{"formula": "Ge₃P₄", "sg": "Fd-3m", "xc": "SevenNet-0 (machine-learned potential)", "volume of the unit cell (Z = 8) [Å³]": 1091, "volume per atom [Å³]": 19.49}
{"formula": "Ta2VP3", "sg": "P-6", "xc": "r2SCAN+rVV10", "volume of the unit cell [Å³]": 101.0, "number of atoms in the cell": 6, "volume per atom [Å³]": 16.84}
{"formula": "HfGeN₂", "sg": "C2/m", "xc": "PET-MAD-S 1.6 (machine-learned potential)", "volume of the unit cell (Z = 4) [Å³]": 213.5}
{"formula": "Al₅CuRh₄", "sg": "P4/mmm", "xc": "PBEsol", "volume of the unit cell (10 atoms) [Å³]": 130.9, "volume per atom [Å³]": 13.09}
{"formula": "CuBa₂O₄", "sg": "I4/mmm", "xc": "r²SCAN", "volume of the unit cell (14 atoms) [Å³]": 207.5}
{"formula": "TiHf₃Sr₄O₁₁", "sg": "Pm", "xc": "r²SCAN", "volume of the unit cell [Å³]": 267.2, "number of atoms in the cell": 19}
{"formula": "Pd4Bi3Sb", "sg": "P-6m2", "xc": "PBEsol", "volume of the unit cell [Å³]": 173.2, "number of atoms in the cell": 8, "volume per atom [Å³]": 21.65}
{"formula": "Hg4SSe2Te", "sg": "I-42m", "xc": "PBEsol", "volume of the unit cell (32 atoms) [Å³]": 941.4}
{"formula": "TaAlBa₂O₆", "sg": "Fm-3m", "xc": "SevenNet-0 (machine-learned potential)", "volume of the unit cell (Z = 4) [Å³]": 523.6, "volume per atom [Å³]": 13.09}
{"formula": "AuIn2", "sg": "Fm-3m", "xc": "PBEsol", "volume of the unit cell (12 atoms) [Å³]": 277.6}
{"formula": "ZnMgSSe", "sg": "R3m", "xc": "PBEsol", "volume of the unit cell (hexagonal axes, 12 atoms) [Å³]": 270.2}
{"formula": "GaZn₂AuY", "sg": "I-4m2", "xc": "HSE06", "volume of the unit cell (Z = 2) [Å³]": 188.9}
{"formula": "RbNaTiO3", "sg": "C2/c", "xc": "HSE06", "volume of the unit cell [Å³]": 359.5, "number of formula units Z": 4}
{"formula": "Bi₂MnTe₄", "sg": "R-3m", "xc": "LDA", "volume of the unit cell (hexagonal axes, 21 atoms) [Å³]": 631.5}
{"formula": "WS₃", "sg": "P-42₁m", "xc": "LDA", "volume of the unit cell (Z = 4) [Å³]": 454.5, "volume per atom [Å³]": 28.41}
{"formula": "AlCsS₂", "sg": "C2/c", "xc": "r2SCAN+rVV10", "volume of the unit cell [Å³]": 481.0, "number of atoms in the cell": 16}